Calculations on hexagonal Gd2O3 (P-3m1) (at 600 K) with DFT (r2SCAN) yield a lattice thermal conductivity (a) of 2.6 W/(m K), a lattice thermal conductivity (b) of 2.6 W/(m K) and a lattice thermal conductivity (c) of 2.5 W/(m K).

Calculations on the (010) Ta₃Zr₂Si₄ surface (#14) (6.8 Å thin film) with r²SCAN+SOC yield a density of states within about 0.2 eV of the Fermi level of 0.619 states/eV per atom.

Calculations on DyMnGe (Pnma) with DFT (r2SCAN) yield a reflectance (450 nm) of 46 %, a reflectance (550 nm) of 44 %, a reflectance (633 nm) of 43 % and a reflectance (650 nm) of 44 %.

With hybrid DFT (HSE06), we obtain for an Al atom occupying a B lattice site in hexagonal BN a metastable transition level above valence band (0/-1) of 5.20 eV and a metastable transition level below conduction band (0/-1) of 0.35 eV.